When Ca2Mg(BO3)2 (space group C2/m) is calculated with r2SCAN meta-GGA, the heat capacity at constant volume (50 K) is 20 J/(mol K), the heat capacity at constant volume (100 K) is 72 J/(mol K), the heat capacity at constant volume (200 K) is 143 J/(mol K), the heat capacity at constant volume (298 K) is 182 J/(mol K), the heat capacity at constant volume (600 K) is 236 J/(mol K) and the heat capacity at constant volume (1000 K) is 258 J/(mol K).
We ran r2SCAN+U on Mn2Sb2O7 (space group Fd-3m) and found that its heat capacity at constant volume (50 K) is 38 J/(mol K), its heat capacity at constant volume (100 K) is 97 J/(mol K), its heat capacity at constant volume (200 K) is 172 J/(mol K), its heat capacity at constant volume (298 K) is 210 J/(mol K), its heat capacity at constant volume (600 K) is 253 J/(mol K) and its heat capacity at constant volume (1000 K) is 266 J/(mol K).
When hexagonal Ca6Sn2Ge (space group P-62m, hexagonal) is calculated with r2SCAN meta-GGA, the heat capacity at constant volume (50 K) is 89.1 J/(mol K), the heat capacity at constant volume (100 K) is 167.4 J/(mol K), the heat capacity at constant volume (200 K) is 207.0 J/(mol K), the heat capacity at constant volume (298 K) is 216.0 J/(mol K), the heat capacity at constant volume (600 K) is 222.3 J/(mol K) and the heat capacity at constant volume (1000 K) is 224.1 J/(mol K).
We ran r2SCAN+rVV10 on triclinic Au2InSbSe4 (space group P1, triclinic) and found that its heat capacity at constant volume (50 K) is 100.8 J/(mol K), its heat capacity at constant volume (100 K) is 152.8 J/(mol K), its heat capacity at constant volume (200 K) is 184.8 J/(mol K), its heat capacity at constant volume (298 K) is 192.8 J/(mol K), its heat capacity at constant volume (600 K) is 197.6 J/(mol K) and its heat capacity at constant volume (1000 K) is 199.2 J/(mol K).
We ran r2SCAN+rVV10 on tetragonal AgGaSnS4 (space group I-4, tetragonal) and found that its heat capacity at constant volume (50 K) is 53.9 J/(mol K), its heat capacity at constant volume (100 K) is 96.6 J/(mol K), its heat capacity at constant volume (200 K) is 142.1 J/(mol K), its heat capacity at constant volume (298 K) is 158.2 J/(mol K), its heat capacity at constant volume (600 K) is 170.1 J/(mol K) and its heat capacity at constant volume (1000 K) is 172.9 J/(mol K).
When triclinic Cu4P3Se4 (space group P-1, triclinic) is calculated with r2SCAN meta-GGA, the heat capacity at constant volume (50 K) is 92 J/(mol K), the heat capacity at constant volume (100 K) is 166 J/(mol K), the heat capacity at constant volume (200 K) is 229 J/(mol K), the heat capacity at constant volume (298 K) is 251 J/(mol K), the heat capacity at constant volume (600 K) is 268 J/(mol K) and the heat capacity at constant volume (1000 K) is 272 J/(mol K).
We ran r2SCAN meta-GGA on Y3Ge5 (space group Fdd2) and found that its heat capacity at constant volume (50 K) is 68.0 J/(mol K), its heat capacity at constant volume (100 K) is 140.8 J/(mol K), its heat capacity at constant volume (200 K) is 181.6 J/(mol K), its heat capacity at constant volume (298 K) is 191.2 J/(mol K), its heat capacity at constant volume (600 K) is 197.6 J/(mol K) and its heat capacity at constant volume (1000 K) is 198.4 J/(mol K).
We ran r2SCAN+rVV10 on Bi3SbTe6 (space group R-3m) and found that its heat capacity at constant volume (50 K) is 158 J/(mol K), its heat capacity at constant volume (100 K) is 219 J/(mol K), its heat capacity at constant volume (200 K) is 241 J/(mol K), its heat capacity at constant volume (298 K) is 246 J/(mol K), its heat capacity at constant volume (600 K) is 248 J/(mol K) and its heat capacity at constant volume (1000 K) is 249 J/(mol K).
When orthorhombic BiSbSe3 (space group Pnma, orthorhombic) is calculated with r2SCAN+rVV10, the heat capacity at constant volume (50 K) is 63.0 J/(mol K), the heat capacity at constant volume (100 K) is 100.0 J/(mol K), the heat capacity at constant volume (200 K) is 117.5 J/(mol K), the heat capacity at constant volume (298 K) is 121.5 J/(mol K), the heat capacity at constant volume (600 K) is 124.0 J/(mol K) and the heat capacity at constant volume (1000 K) is 124.5 J/(mol K).
When tetragonal ordered BeTe0.5S0.5 (space group I-42d, tetragonal) is calculated with r2SCAN meta-GGA, the heat capacity at constant volume (50 K) is 6.8 J/(mol K), the heat capacity at constant volume (100 K) is 16.6 J/(mol K), the heat capacity at constant volume (200 K) is 31.2 J/(mol K), the heat capacity at constant volume (298 K) is 39.2 J/(mol K), the heat capacity at constant volume (600 K) is 46.8 J/(mol K) and the heat capacity at constant volume (1000 K) is 48.8 J/(mol K).
We ran r2SCAN+U on Co2P2O7 (space group P21/c) and found that its heat capacity at constant volume (50 K) is 28 J/(mol K), its heat capacity at constant volume (100 K) is 75 J/(mol K), its heat capacity at constant volume (200 K) is 141 J/(mol K), its heat capacity at constant volume (298 K) is 182 J/(mol K), its heat capacity at constant volume (600 K) is 238 J/(mol K) and its heat capacity at constant volume (1000 K) is 258 J/(mol K).
We ran r2SCAN+rVV10 on CaB2N2H10 (space group C2) and found that its heat capacity at constant volume (50 K) is 22 J/(mol K), its heat capacity at constant volume (100 K) is 60 J/(mol K), its heat capacity at constant volume (200 K) is 108 J/(mol K), its heat capacity at constant volume (298 K) is 144 J/(mol K), its heat capacity at constant volume (600 K) is 226 J/(mol K) and its heat capacity at constant volume (1000 K) is 286 J/(mol K).
When tetragonal Ga2SiSe (space group I-42d, tetragonal) is calculated with r2SCAN meta-GGA, the heat capacity at constant volume (50 K) is 28.0 J/(mol K), the heat capacity at constant volume (100 K) is 57.2 J/(mol K), the heat capacity at constant volume (200 K) is 82.0 J/(mol K), the heat capacity at constant volume (298 K) is 90.8 J/(mol K), the heat capacity at constant volume (600 K) is 97.2 J/(mol K) and the heat capacity at constant volume (1000 K) is 98.8 J/(mol K).
When V2O3(SeO4)2 (space group C2/c) is calculated with r2SCAN meta-GGA, the heat capacity at constant volume (50 K) is 42 J/(mol K), the heat capacity at constant volume (100 K) is 111 J/(mol K), the heat capacity at constant volume (200 K) is 208 J/(mol K), the heat capacity at constant volume (298 K) is 264 J/(mol K), the heat capacity at constant volume (600 K) is 334 J/(mol K) and the heat capacity at constant volume (1000 K) is 358 J/(mol K).
When SrGa2Se2S2 (space group Cccm) is calculated with r2SCAN+rVV10, the heat capacity at constant volume (50 K) is 53.9 J/(mol K), the heat capacity at constant volume (100 K) is 106.4 J/(mol K), the heat capacity at constant volume (200 K) is 149.1 J/(mol K), the heat capacity at constant volume (298 K) is 161.7 J/(mol K), the heat capacity at constant volume (600 K) is 171.5 J/(mol K) and the heat capacity at constant volume (1000 K) is 173.6 J/(mol K).
When monoclinic Cu2CdSiSeS3 (space group Cm, monoclinic) is calculated with r2SCAN meta-GGA, the heat capacity at constant volume (50 K) is 57.6 J/(mol K), the heat capacity at constant volume (100 K) is 109.6 J/(mol K), the heat capacity at constant volume (200 K) is 160.8 J/(mol K), the heat capacity at constant volume (298 K) is 179.2 J/(mol K), the heat capacity at constant volume (600 K) is 193.6 J/(mol K) and the heat capacity at constant volume (1000 K) is 197.6 J/(mol K).
In experiments on NaN3 (R-3m), the heat capacity is 80 J/(mol K) (298 K). We ran r2SCAN meta-GGA on monoclinic NaN3 and found that its heat capacity at constant volume (50 K) is 17.2 J/(mol K), its heat capacity at constant volume (100 K) is 42.4 J/(mol K), its heat capacity at constant volume (200 K) is 62.0 J/(mol K), its heat capacity at constant volume (298 K) is 70.8 J/(mol K), its heat capacity at constant volume (600 K) is 84.0 J/(mol K) and its heat capacity at constant volume (1000 K) is 91.6 J/(mol K).
When orthorhombic Mg2OS (space group Pmmn, orthorhombic) is calculated with r2SCAN meta-GGA, the heat capacity at constant volume (50 K) is 8.0 J/(mol K), the heat capacity at constant volume (100 K) is 32.8 J/(mol K), the heat capacity at constant volume (200 K) is 66.4 J/(mol K), the heat capacity at constant volume (298 K) is 81.6 J/(mol K), the heat capacity at constant volume (600 K) is 94.4 J/(mol K) and the heat capacity at constant volume (1000 K) is 97.6 J/(mol K).
When Zr2Ni2AlSb (space group I-42d) is calculated with r2SCAN meta-GGA, the heat capacity at constant volume (50 K) is 27.0 J/(mol K), the heat capacity at constant volume (100 K) is 81.0 J/(mol K), the heat capacity at constant volume (200 K) is 125.4 J/(mol K), the heat capacity at constant volume (298 K) is 138.0 J/(mol K), the heat capacity at constant volume (600 K) is 146.4 J/(mol K) and the heat capacity at constant volume (1000 K) is 148.8 J/(mol K).
We ran r2SCAN+U on orthorhombic BaMnF4 (space group Cmc21, orthorhombic) and found that its heat capacity at constant volume (50 K) is 36.6 J/(mol K), its heat capacity at constant volume (100 K) is 80.4 J/(mol K), its heat capacity at constant volume (200 K) is 121.2 J/(mol K), its heat capacity at constant volume (298 K) is 135.0 J/(mol K), its heat capacity at constant volume (600 K) is 145.8 J/(mol K) and its heat capacity at constant volume (1000 K) is 148.2 J/(mol K).
When monoclinic ZnInVF6 (space group C2, monoclinic) is calculated with r2SCAN+U, the heat capacity at constant volume (50 K) is 61.2 J/(mol K), the heat capacity at constant volume (100 K) is 111.6 J/(mol K), the heat capacity at constant volume (200 K) is 170.1 J/(mol K), the heat capacity at constant volume (298 K) is 195.3 J/(mol K), the heat capacity at constant volume (600 K) is 216.0 J/(mol K) and the heat capacity at constant volume (1000 K) is 221.4 J/(mol K).
We ran r2SCAN meta-GGA on cubic Zn3BeS4 (space group P-43m, cubic) and found that its heat capacity at constant volume (50 K) is 36.8 J/(mol K), its heat capacity at constant volume (100 K) is 86.4 J/(mol K), its heat capacity at constant volume (200 K) is 148.0 J/(mol K), its heat capacity at constant volume (298 K) is 172.0 J/(mol K), its heat capacity at constant volume (600 K) is 192.0 J/(mol K) and its heat capacity at constant volume (1000 K) is 196.8 J/(mol K).
When hexagonal RbZnBe3F9 (space group P-6c2, hexagonal) is calculated with r2SCAN meta-GGA, the heat capacity at constant volume (50 K) is 62 J/(mol K), the heat capacity at constant volume (100 K) is 129 J/(mol K), the heat capacity at constant volume (200 K) is 213 J/(mol K), the heat capacity at constant volume (298 K) is 260 J/(mol K), the heat capacity at constant volume (600 K) is 318 J/(mol K) and the heat capacity at constant volume (1000 K) is 337 J/(mol K).
Experimentally, Mg7Si2O8(OH)6 (P63) has a heat capacity of 462.4 J/(mol K) (phase A, 298 K). When phase A (Mg7Si2O8(OH)6) is calculated with r2SCAN meta-GGA, the heat capacity at constant volume (50 K) is 23 J/(mol K), the heat capacity at constant volume (100 K) is 125 J/(mol K), the heat capacity at constant volume (200 K) is 319 J/(mol K), the heat capacity at constant volume (298 K) is 438 J/(mol K), the heat capacity at constant volume (600 K) is 589 J/(mol K) and the heat capacity at constant volume (1000 K) is 647 J/(mol K).